| compound | space group | theory | result |
|---|---|---|---|
| Sr2PdPtIn4 | Amm2 | r2SCAN meta-GGA | E_hull 2 meV/atom; cohesive energy per atom 3.62 eV atom⁻¹; electronic density of states at the Fermi level N(EF) 0.41 per eV per atom; bare Sommerfeld coefficient 7.84 mJ/(mol K²); density 7.89 g/cm3; E_form (SOC) -0.739 eV atom⁻¹ |
| CaCu2P2 | I4/mmm, tetragonal | r2SCAN meta-GGA | E_hull 20 meV/atom; cohesive energy per atom 3.98 eV atom⁻¹; electronic density of states at the Fermi level N(EF) 0.24 per eV per atom; bare Sommerfeld coefficient 2.85 mJ/(mol K²); density 4.90 g/cm3 |